Ca5Bi3F (I4/mcm), C on Bi's site, site 8h at 0.34 0.84 0, in the growth that favours it most by r2SCAN+rVV10 with HSE06 band edges → defect formation energy at the valence band maximum (q = 0) 2.39 eV, defect formation energy at the valence band maximum (q = -1) 2.40 eV
alpha-BLi$_{3}$N$_{2}$ by HSE06 hybrid DFT → electronic contribution to the dielectric constant 3.58, n 1.89, double refraction 0.063, sub-bandgap reflectance 0.095, electronic part of the polarisability (α$_{el}$) 6.14 Å³ per formula unit